DFT results

Q: What does r²SCAN give for Nb2B3 [Cmcm]?
A: The unit-cell volume is 201.7 Å³, the number of formula units Z is 4 and the volume per atom is 10.08 Å³.